Simulation summary

With DFT (r2SCAN), we obtain for HfNi2Sb (P63/mmc) a superconducting energy gap of 0.13 meV, a relative spread of the superconducting gap of 72 %, a London penetration length of 71 nm, a SC coherence length (ξ) of 350 nm, a γ (with electron-phonon mass enhancement) of 9.8 mJ/(K² mol of formula units) and a N_↑(EF) + N_↓(EF) of 0.70 per eV per atom. With hybrid DFT (HSE06), we obtain for C15H10F5NO (Cc) a theoretical Eg (direct) of 4.65 eV and a theoretical band gap including spin-orbit coupling of 4.63 eV. With hybrid DFT (HSE06), we obtain for Zn2HgSe3 (Cc) a theoretical VBM–CBM gap of 1.43 eV. Calculations on Y6AsP3S2 (C2/m) with DFT (r2SCAN) yield an elastic stiffness C11 of 203 GPa, an elastic stiffness C12 of 32.2 GPa, an elastic stiffness C13 of 36.2 GPa, an elastic stiffness C22 of 172 GPa, an elastic stiffness C23 of 70.6 GPa and an elastic stiffness C33 of 164 GPa. Calculations on B on C's site in SiC (P3m1) (site 1b at 1/3 2/3 0.35) with r2SCAN with HSE06 band edges (remark: further charges may be stable) yield a (0/-) charge transition level above the VBM of 0.95 eV and a (0/-) charge transition level below the CBM of 1.68 eV. In the lab, SiC (6H, P63mc) shows a defect level above the valence band of 0.65 eV (for B, acceptor) and a defect level above the valence band of 698 meV (for B, acceptor, hexagonal site, photoluminescence). Calculations on NaGeNO (Pmmn) with MACE-MPA-0 (machine-learned potential) (remark: without LO-TO splitting) yield a highest phonon wavenumber at q = 0 (without LO–TO splitting) of 590 1/cm. Calculations on PbSrBa (Pnma) with DFT (r2SCAN) yield a compression modulus of 24 GPa. With DFT (r2SCAN), we obtain for PtAuRuTi (Pmmm) a near-Fermi-level density of states (DOS, window half-width ≈ 0.2 eV) of 0.654 states/eV per atom, a mean Fermi velocity ⟨vF⟩ of 3.381 10⁵ m/s, a Drude ħω_p (rms average over x, y and z) of 4.185 eV and an orientation-averaged ρλ product of 12.02 10⁻¹⁶ Ω m². With DFT (r2SCAN), we obtain for Ti6NSe2 (C2/m) an abs. cross section per particle volume (small sphere in water, 400–700 nm) of 15 μm²/μm³ and an abs. cross section per particle volume (small sphere in water, 700–1350 nm) of 4.5 μm²/μm³. With r2SCAN shifted to the HSE06 gap, we obtain for CsTlGeF6 (P312) an optical absorption edge at 1 μm⁻¹ (direct transitions only) of 6.12 eV, a theoretical energy difference ΔE (absorption onset minus band gap) of 0.29 eV, an optical absorption edge at 10 μm⁻¹ (direct transitions only) of 6.14 eV, a coefficient of direct absorption for 589 nm light of 0.00 per μm and a maximum theoretical PV efficiency for a 0.5-micrometer-thick absorber (direct absorption only) of 0.0 %. Calculations on Al3AgCa3Si2 (P-62m) with DFT (r2SCAN) yield a shear modulus μ of 54.3 GPa, a Young modulus of 128 GPa, a Poisson ratio (ν) of 0.18, a density ρ of 3.27 g/cm³, a bulk modulus (K) of 66.7 GPa and a universal anisotropy index A^U of 0.14. With DFT (r2SCAN), we obtain for RhZnLi2F8 (Cmmm) a convex hull distance ΔE_hull of 37 meV per atom, a cohesion energy of 3.85 eV/atom and a density ρ of 4.17 g/cm³.